{"formula": "Ba3CrO6", "sg": "No. 36", "xc": "r2SCAN+U", "remark": "not an altermagnet", "spin polarisation of a current along its best direction [%]": 0.00, "largest altermagnetic splitting [eV]": 0.00, "mean altermagnetic splitting [eV]": 0.000}
{"formula": "K2Ni3F8", "sg": "C2/m", "xc": "r2SCAN+U", "remark": "not an altermagnet", "spin polarisation of a current along its best direction [%]": 0.00, "largest altermagnetic splitting [eV]": 0.00, "mean altermagnetic splitting [eV]": 0.000}